First-principles data

Crystal  Symmetry  Method  Result
NiRhGe  Pnma, No. 62  r2SCAN meta-GGA  Ni 3d contribution to N(E<sub>F</sub>) in states per eV per Ni atom 0.79; Rh 4d contribution to N(E<sub>F</sub>) in states per eV per Rh atom 0.82; Ge 4s contribution to N(E<sub>F</sub>) in states per eV per Ge atom 0.041; Ge 4p contribution to N(E<sub>F</sub>) in states per eV per Ge atom 0.28
CaCu2Zn5  Immm  r2SCAN meta-GGA  Ca 3d contribution to N(E<sub>F</sub>) in states per eV per Ca atom 0.62; Cu 3d contribution to N(E<sub>F</sub>) in states per eV per Cu atom 0.071; Zn 3d contribution to N(E<sub>F</sub>) in states per eV per Zn atom 0.007
Mn5Rh6Zn  Immm  r2SCAN meta-GGA  Mn 3d contribution to N(E<sub>F</sub>) in states per eV per Mn atom 0.44; Rh 4d contribution to N(E<sub>F</sub>) in states per eV per Rh atom 0.80; Zn 3d contribution to N(E<sub>F</sub>) in states per eV per Zn atom 0.016
Ca<sub>3</sub>Au<sub>4</sub>Zn<sub>7</sub>  C2/m, No. 12  r2SCAN meta-GGA  Ca 3d contribution to N(E<sub>F</sub>) in states per eV per Ca atom 0.51; Au 5d contribution to N(E<sub>F</sub>) in states per eV per Au atom 0.054; Zn 3d contribution to N(E<sub>F</sub>) in states per eV per Zn atom 0.006
Mg<sub>3</sub>Ti<sub>3</sub>In<sub>2</sub>  Pm, No. 6  r2SCAN meta-GGA  Ti 3d contribution to N(E<sub>F</sub>) in states per eV per Ti atom 0.89; In 5s contribution to N(E<sub>F</sub>) in states per eV per In atom 0.007; In 5p contribution to N(E<sub>F</sub>) in states per eV per In atom 0.22
LaNi<sub>2</sub>GaAs  P4/nmm, No. 129  r2SCAN meta-GGA  As 4p contribution to N(E<sub>F</sub>) in states per eV per As atom 0.32
FeCu<sub>3</sub>  P4/mmm, No. 123  r2SCAN meta-GGA  Fe 3d contribution to N(E<sub>F</sub>) in states per eV per Fe atom 0.82; Cu 3d contribution to N(E<sub>F</sub>) in states per eV per Cu atom 0.12
Eu<sub>8</sub>In<sub>3</sub>  P-1, No. 2  r2SCAN meta-GGA  Eu 5d contribution to N(E<sub>F</sub>) in states per eV per Eu atom 0.42; Eu 4f contribution to N(E<sub>F</sub>) in states per eV per Eu atom 0.30; In 5s contribution to N(E<sub>F</sub>) in states per eV per In atom 0.012; In 5p contribution to N(E<sub>F</sub>) in states per eV per In atom 0.46
GeVSe<sub>4</sub>  P2/m, No. 10  r2SCAN+rVV10  Ge 4s contribution to N(E<sub>F</sub>) in states per eV per Ge atom 0.074; Ge 4p contribution to N(E<sub>F</sub>) in states per eV per Ge atom 0.062; V 3d contribution to N(E<sub>F</sub>) in states per eV per V atom 1.42; Se 4p contribution to N(E<sub>F</sub>) in states per eV per Se atom 0.38
ZrRh<sub>6</sub>Ga<sub>5</sub>  Cmmm, No. 65  r2SCAN meta-GGA  Zr 4d contribution to N(E<sub>F</sub>) in states per eV per Zr atom 0.25; Rh 4d contribution to N(E<sub>F</sub>) in states per eV per Rh atom 0.32; Ga 4s contribution to N(E<sub>F</sub>) in states per eV per Ga atom 0.031; Ga 4p contribution to N(E<sub>F</sub>) in states per eV per Ga atom 0.14
Hf<sub>2</sub>PdSb<sub>3</sub>  P-4m2, No. 115  r2SCAN meta-GGA  Hf 5d contribution to N(E<sub>F</sub>) in states per eV per Hf atom 0.61; Pd 4d contribution to N(E<sub>F</sub>) in states per eV per Pd atom 0.29; Sb 5s contribution to N(E<sub>F</sub>) in states per eV per Sb atom 0.014; Sb 5p contribution to N(E<sub>F</sub>) in states per eV per Sb atom 0.32
SrCa<sub>2</sub>Rh  Cmcm, No. 63  r2SCAN meta-GGA  Sr 4d contribution to N(E<sub>F</sub>) in states per eV per Sr atom 0.63; Ca 3d contribution to N(E<sub>F</sub>) in states per eV per Ca atom 0.36; Rh 4d contribution to N(E<sub>F</sub>) in states per eV per Rh atom 0.29
Au<sub>8</sub>InSb<sub>4</sub>  P-1, No. 2  r2SCAN meta-GGA  Au 5d contribution to N(E<sub>F</sub>) in states per eV per Au atom 0.11; In 5s contribution to N(E<sub>F</sub>) in states per eV per In atom 0.073; In 5p contribution to N(E<sub>F</sub>) in states per eV per In atom 0.36; Sb 5s contribution to N(E<sub>F</sub>) in states per eV per Sb atom 0.043; Sb 5p contribution to N(E<sub>F</sub>) in states per eV per Sb atom 0.60
Au8In3Ga2  C2/m  r2SCAN meta-GGA  Au 5d contribution to N(E<sub>F</sub>) in states per eV per Au atom 0.084; In 5s contribution to N(E<sub>F</sub>) in states per eV per In atom 0.14; In 5p contribution to N(E<sub>F</sub>) in states per eV per In atom 0.32; Ga 4s contribution to N(E<sub>F</sub>) in states per eV per Ga atom 0.12; Ga 4p contribution to N(E<sub>F</sub>) in states per eV per Ga atom 0.35
plutonium hexaboride  Pm-3m, No. 221  r2SCAN meta-GGA  Pu 6d contribution to N(E<sub>F</sub>) in states per eV per Pu atom 0.072; Pu 5f contribution to N(E<sub>F</sub>) in states per eV per Pu atom 2.22; B 2p contribution to N(E<sub>F</sub>) in states per eV per B atom 0.031
SmAgAs<sub>2</sub>  P4/nmm, No. 129  r2SCAN meta-GGA  Sm 5d contribution to N(E<sub>F</sub>) in states per eV per Sm atom 0.13; Ag 4d contribution to N(E<sub>F</sub>) in states per eV per Ag atom 0.046; As 4s contribution to N(E<sub>F</sub>) in states per eV per As atom 0.022; As 4p contribution to N(E<sub>F</sub>) in states per eV per As atom 0.28
Cu<sub>3</sub>Co<sub>3</sub>Te<sub>8</sub>  R-3m, No. 166  r2SCAN meta-GGA  Cu 3d contribution to N(E<sub>F</sub>) in states per eV per Cu atom 0.19; Co 3d contribution to N(E<sub>F</sub>) in states per eV per Co atom 0.37; Te 5s contribution to N(E<sub>F</sub>) in states per eV per Te atom 0.014; Te 5p contribution to N(E<sub>F</sub>) in states per eV per Te atom 0.43
NaCl-type gadolinium antimonide  -  r2SCAN+rVV10  Gd 5d contribution to N(E<sub>F</sub>) in states per eV per Gd atom 0.12; Gd 4f contribution to N(E<sub>F</sub>) in states per eV per Gd atom 0.018; Sb 5s contribution to N(E<sub>F</sub>) in states per eV per Sb atom 0.00; Sb 5p contribution to N(E<sub>F</sub>) in states per eV per Sb atom 0.089
TaVCo  Amm2, No. 38  r2SCAN meta-GGA  Ta 5d contribution to N(E<sub>F</sub>) in states per eV per Ta atom 0.72; V 3d contribution to N(E<sub>F</sub>) in states per eV per V atom 0.89; Co 3d contribution to N(E<sub>F</sub>) in states per eV per Co atom 0.80
neodymium antimonide  Fm-3m, No. 225  r2SCAN+rVV10  Nd 5d contribution to N(E<sub>F</sub>) in states per eV per Nd atom 0.12; Sb 5s contribution to N(E<sub>F</sub>) in states per eV per Sb atom 0.00; Sb 5p contribution to N(E<sub>F</sub>) in states per eV per Sb atom 0.10
EuCoOS  P63mc  r2SCAN meta-GGA  Eu 5d contribution to N(E<sub>F</sub>) in states per eV per Eu atom 0.036; Eu 4f contribution to N(E<sub>F</sub>) in states per eV per Eu atom 1.23; Co 3d contribution to N(E<sub>F</sub>) in states per eV per Co atom 0.13; O 2p contribution to N(E<sub>F</sub>) in states per eV per O atom 0.029; S 3p contribution to N(E<sub>F</sub>) in states per eV per S atom 0.017
trimanganese carbide  Cmcm, No. 63  r2SCAN meta-GGA  Mn 3d contribution to N(E<sub>F</sub>) in states per eV per Mn atom 0.66; C 2p contribution to N(E<sub>F</sub>) in states per eV per C atom 0.13
SrNi<sub>4</sub>P<sub>3</sub>  P4/mmm, No. 123  r2SCAN meta-GGA  Sr 4d contribution to N(E<sub>F</sub>) in states per eV per Sr atom 0.21; Ni 3d contribution to N(E<sub>F</sub>) in states per eV per Ni atom 0.69; P 3p contribution to N(E<sub>F</sub>) in states per eV per P atom 0.46
Y<sub>2</sub>IrAl<sub>8</sub>  P4/mmm, No. 123  r2SCAN meta-GGA  Y 4d contribution to N(E<sub>F</sub>) in states per eV per Y atom 0.40; Ir 5d contribution to N(E<sub>F</sub>) in states per eV per Ir atom 0.23; Al 3p contribution to N(E<sub>F</sub>) in states per eV per Al atom 0.19